First-principles data

r2SCAN+rVV10 gives SnSeS₄ (space group P2/m) a volume of the unit cell (Z = 1) of 133.2 Å³. LDA predicts that B2 nickel monoaluminide has a volume of the unit cell of 22.82 Å³ and a number of atoms in the cell of 2.